- Pt2CoZr6 in Amm2: r²SCAN number of 4d electrons per zirconium atom in filled states 3.1, occupied Zr 4d band centre relative to EF -1.96 eV, number of 3d electrons per cobalt atom in filled states 7.9, occupied Co 3d band centre relative to EF -2.35 eV, number of 5d electrons per platinum atom in filled states 8.8, occupied Pt 5d band centre relative to EF -3.99 eV
- Tl3SbS4 in P-1: r²SCAN+rVV10 number of 6s electrons per thallium atom in filled states 1.9, barycentre of the filled part of the Tl 6s band referenced to the valence band edge Ev -4.04 eV, number of 6p electrons per thallium atom in filled states 1.0, number of 5s electrons per antimony atom in filled states 1.3, barycentre of the filled part of the Sb 5s band referenced to the valence band edge Ev -10.64 eV, number of 5p electrons per antimony atom in filled states 2.5
- Ni21Yb2B6 in Fm-3m: r²SCAN number of 2p electrons per boron atom in filled states 2.8, occupied B 2p band centre relative to EF -4.72 eV
- CoSc3 in Immm: r²SCAN number of 3d electrons per scandium atom in filled states 1.9, occupied Sc 3d band centre relative to EF -1.22 eV, number of 3d electrons per cobalt atom in filled states 7.9
- Mn2CaP2 in P-3m1: r²SCAN number of 3d electrons per manganese atom in filled states 5.5, barycentre of the filled part of the Mn 3d band referenced to the valence band edge Ev -2.74 eV, number of 3p electrons per phosphorus atom in filled states 4.6, barycentre of the filled part of the P 3p band referenced to the valence band edge Ev -2.68 eV
- ordered LaGe0.5Si0.5 in Cmc2_1: r²SCAN number of 4p electrons per germanium atom in filled states 2.8, occupied Ge 4p band centre relative to EF -2.43 eV, number of 3p electrons per silicon atom in filled states 2.7, occupied Si 3p band centre relative to EF -2.35 eV
- HfNiIrGa in I-4m2: r²SCAN number of 4s electrons per gallium atom in filled states 1.1, occupied Ga 4s band centre relative to EF -7.78 eV, number of 4p electrons per gallium atom in filled states 2.5, occupied Ga 4p band centre relative to EF -4.01 eV
- Rh6TiZr5 in C2/m: r²SCAN number of 4d electrons per zirconium atom in filled states 2.9, occupied Zr 4d band centre relative to EF -2.62 eV, number of 3d electrons per titanium atom in filled states 2.7, occupied Ti 3d band centre relative to EF -2.66 eV, number of 4d electrons per rhodium atom in filled states 8.3, occupied Rh 4d band centre relative to EF -3.11 eV